With r2SCAN, we obtain for a Zn–Zn defect pair (Zn$_{\mathrm{Sn}}$–Zn$_{\mathrm{Sn}}$) in rutile tin dioxide (remark: Zn_Sn–Zn_Sn(-4) may not be converged) a lowest energy found relative to the nearest pair (charge -4, 4.76 Å apart) of -0.53 eV.